DFT results

r2SCAN gives Pb₃NiLa₅ in P6₃/mcm a bulk modulus of 49 GPa.
r2SCAN predicts that Ru₂Ba₅O₁₀ in P6₃/mmc has a bulk modulus of 84 GPa.